Calculated properties

1. tetragonal YCo$_4$B$_4$ (space group P4$_2$/n): r2SCAN meta-GGA bulk modulus 224 GPa
2. Tb2Au2Sn (space group P4/mbm): r2SCAN meta-GGA bulk modulus 92 GPa
3. rock-salt strontia (space group Fm-3m): HSE06 hybrid DFT bulk modulus 93 GPa; vs measured: bulk modulus 91.2 GPa (adiabatic)
4. orthorhombic CsLaHgTe$_3$ (space group Cmcm): r2SCAN+rVV10 bulk modulus 20 GPa
5. hexagonal V$_2$MoTiN$_4$ (space group P-6m2), using the V$_2$MoCrN$_4$ cell parameters: r2SCAN meta-GGA bulk modulus 404 GPa
6. monoclinic Zr$_8$O$_3$N (space group C2/m): r2SCAN meta-GGA bulk modulus 171 GPa
7. LaCu5Si3 (space group Cmcm): GGA-PBEsol bulk modulus 128 GPa
8. rhombohedral Sc$_4$Zn$_3$Si (space group R-3m): r2SCAN meta-GGA bulk modulus 86 GPa
9. Cs4Si2AsP3 (space group Cm): HSE06 hybrid DFT bulk modulus 17 GPa
10. orthorhombic ScAuAl$_2$ (space group Cmcm): r2SCAN meta-GGA bulk modulus 113 GPa
11. CaTaRh (space group P4/nmm): r2SCAN meta-GGA bulk modulus 77 GPa
12. rhombohedral Sc$_2$TeSe$_2$ (space group R-3m): r2SCAN+rVV10 bulk modulus 35 GPa
13. orthorhombic TiCoGe$_2$ (space group Pbam): r2SCAN meta-GGA bulk modulus 154 GPa
14. Zr2Cu (space group I4/mcm): r2SCAN meta-GGA bulk modulus 113 GPa
15. ikunolite (Bi$_4$S$_3$) (space group R-3m): r2SCAN+rVV10 bulk modulus 37 GPa
16. hexagonal Hf$_3$W$_2$Si$_3$B (space group P6$_3$/mcm): r2SCAN meta-GGA bulk modulus 209 GPa
17. orthorhombic RhCo$_3$ (space group Imm2): GGA-PBEsol bulk modulus 241 GPa
18. Nb6WAl (space group Cmmm): PET-MAD-S 1.6 (machine-learned potential) bulk modulus 143 GPa
19. rhombohedral Ba$_9$As$_4$S$_{15}$ (space group R3m): r2SCAN+rVV10 bulk modulus 36 GPa
20. tetragonal Ba$_2$Ag (space group I4/mmm): HSE06 hybrid DFT bulk modulus 15 GPa
21. monoclinic ZnMoF$_5$ (space group P2$_1$/c): r2SCAN+U bulk modulus 18 GPa
22. orthorhombic NbSnSb (space group Fmmm): r2SCAN meta-GGA bulk modulus 113 GPa
23. tetragonal RhIr$_4$Ga$_5$ (space group P4/mmm): r2SCAN meta-GGA bulk modulus 240 GPa
24. tetragonal Li$_2$CaSiS$_4$ (space group I-42m): PET-MAD-S 1.6 (machine-learned potential) bulk modulus 47 GPa